Computed values

At the PBEsol+DMFT level, Hf2Mn3Fe (P63/mmc) shows a Sommerfeld parameter γ of 88.26 mJ/(mol K²).
At the PBEsol+DMFT level, Pb3Cu2O5 (Immm) shows a Sommerfeld parameter γ of 7.60 mJ/(mol K²).